Simulation summary

## CaSb2V (R3m, No. 160)
r2SCAN+SOC results
magnetic moment: 0.5 μB/atom

## L12 IrMn3
r2SCAN+D4 results
magnetic moment: 0.9 μB/atom

## AuCSc3 (Pm-3m, No. 221)
DFT (r2SCAN) results
magnetic moment: 0.3 μB/atom

## (100)-oriented GeMnNi4 surface (C2/m, No. 12), 11.2 Å film
DFT-PBEsol results
magnetic moment: 0.6 μB/atom

## BaPbSi2O6 (Cmcm)
DFT (r2SCAN) results
magnetic moment: 0.0 μB/atom

## MnRh2Ti (P4/mmm, No. 123)
DFT (r2SCAN) results
remark: not the ground state; doubtful: it relaxed to a cell whose proportions differ from the given one's by over 8%
magnetic moment: 1.2 μB/atom

## Hf2B3 (Cmcm)
DFT (r2SCAN) results
magnetic moment: 0.0 μB/atom

## GeMn2Ni (P4/mmm, No. 123)
hybrid DFT (HSE06) results
magnetic moment: 2.3 μB/atom

## IrMgO6Sr (P312, No. 149)
DFT (r2SCAN) results
magnetic moment: 0.1 μB/atom

## ferberite (FeWO4) (P2/c)
DFT (r2SCAN) results
magnetic moment: 0.7 μB/atom

## Ca4Mg3 (R-3, No. 148)
DFT (r2SCAN) results
magnetic moment: 0.0 μB/atom

## I6KTl2U (R3, No. 146)
r2SCAN+U results
magnetic moment: 0.3 μB/atom

## Ba7In3O2 (Cmmm, No. 65)
rev-vdW-DF2 results
magnetic moment: 0.0 μB/atom

## Mo2O7Sr (P2_1/c, No. 14)
DFT (r2SCAN) results
magnetic moment: 0.0 μB/atom

## AuCoO6Y2 (R-3, No. 148)
DFT (r2SCAN) results
remark: doubtful
magnetic moment: 0.2 μB/atom

## Al2GeN4Zn (I-42m, No. 121)
r2SCAN+rVV10 results
magnetic moment: 0.0 μB/atom